tetragonal Ta₂MnPd₉ (space group P4/mmm, #123); r²SCAN; largest on-site spin moment (sphere-integrated): 4.33 Bohr magnetons
monoclinic Sr₃Co₂IrO₉ (space group C2, #5); r²SCAN+U; largest on-site spin moment (sphere-integrated): 2.82 Bohr magnetons